Computed values

NaLaSeS in R3m was studied in r2SCAN+rVV10, where its average electron effective mass equals 0.65 m₀. orthorhombic Cl2Cu2I2Zn in Cmm2, no. 35 was studied in hybrid DFT (HSE06), where its average electron effective mass equals 0.29 m₀. monoclinic HK4P in C2/c, no. 15 was studied in r2SCAN+rVV10, where its average electron effective mass equals 0.78 m₀. Within DFT (PBEsol), rhombohedral Cl2F12KRb in R-3, no. 148 (remark: doubtful) is found to have an average electron effective mass of 3.92 m₀. triclinic potassium rhodium oxide K3RhO4 in P-1, no. 2 was studied in DFT (r2SCAN), where its average electron effective mass equals 6.10 m₀.